Calculated properties

We ran DFT (r2SCAN) on Cu12As4S13 tennantite and found that its volume of the unit cell is 1045 Å³ and its number of atoms in the cell is 58. When the Ta-W-Mo compound TaWMo4 (Cmmm) is calculated with hybrid DFT (HSE06), the cell volume (12 atoms) is 190.1 Å³. When La1 P2 S2 Tm1 (Pnma) is calculated with r²SCAN+rVV10, the unit cell volume (Z = 4) is 505.0 Å³. We ran HSE06+D3 on Bi2Te3 (Pnma) and found that its cell volume (Z = 4) is 695.9 Å³. We ran r²SCAN+rVV10 on the thallium chloride TlCl3 (C2/m) and found that its cell volume V is 442.6 Å³ and its number of formula units Z is 4. When Ge1 Se1 (Pbam) is calculated with optB86b-vdW, the volume of the conventional unit cell is 381.8 Å³, the number of formula units Z is 8 and the volume per atom is 23.86 Å³. We ran DFT (PBEsol) on Nb3Pd (Cmmm) and found that its volume of the conventional unit cell is 133.4 Å³ and its number of formula units Z is 2. We ran r²SCAN+rVV10 on TlBiPo2 (Fd-3m) and found that its unit cell volume is 2332 Å³ and its number of atoms in the cell is 64.